DFT results

[r2SCAN+D4] BiGeTe₃ [R3̄]: unit cell volume (hexagonal axes, Z = 6) = 1033 Å³
[LDA] 2H delafossite CuGaO₂: cell volume V (Z = 2) = 84.95 Å³, volume per atom = 10.62 Å³
[r2SCAN+rVV10] CsCl-type TiAu: unit-cell volume = 34.27 Å³, number of atoms in the cell = 2
[LDA] Ti3FeRh2 [P4/mmm]: cell volume V = 80.57 Å³, number of atoms in the cell = 6
[PBEsol] Na6CdI8 [Fm-3m]: unit-cell volume (60 atoms) = 2072 Å³
[HSE06] TaV2Ni6Zn3 [Cmmm]: unit cell volume = 289.7 Å³, number of atoms in the cell = 24
[r2SCAN+U] barium nickel osmium oxide BaNiOsO₆ [P312]: volume of the unit cell (9 atoms) = 132.8 Å³
[GFN1-xTB (tight binding)] AlInPAs [Cm]: unit cell volume (8 atoms) = 189.5 Å³, volume per atom = 23.68 Å³